{"compound": "AgBSe2", "space_group": "I-42d", "method": "HSE06", "unit-cell volume (16 atoms) [Å³]": 304.8}
{"compound": "AgBa2B2Se6", "space_group": "C2/m", "method": "r²SCAN", "unit-cell volume [Å³]": 587.0, "number of atoms in the cell": 22}
{"compound": "CoCuAl2", "space_group": "Pmc21", "method": "SevenNet-0 (machine-learned potential)", "unit-cell volume (8 atoms) [Å³]": 101.4}
{"compound": "In8Sb(AsF6)7F6", "space_group": "R-3", "method": "r²SCAN", "unit-cell volume (hexagonal axes, 192 atoms) [Å³]": 2932}
{"compound": "Ga2IrTi5", "space_group": "I4/mmm", "method": "PBEsol", "unit-cell volume [Å³]": 242.1, "number of atoms in the cell": 16}
{"compound": "AlAg", "space_group": "P2_13", "method": "HSE06", "unit-cell volume [Å³]": 135.1, "number of atoms in the cell": 8}
{"compound": "B5N2P3", "space_group": "Imm2", "method": "PBEsol", "unit-cell volume (20 atoms) [Å³]": 182.0, "volume per atom [Å³]": 9.099}
{"compound": "ordered Pd2Ge0.5Si0.5", "space_group": "P4/mmm", "method": "PBEsol", "unit-cell volume (6 atoms) [Å³]": 94.08}